{"compound": "HgO", "space_group": "Imm2", "method": "PBE+D3(BJ)", "remark": "doubtful", "cell volume [Å³]": 69.96, "number of atoms in the cell": 4}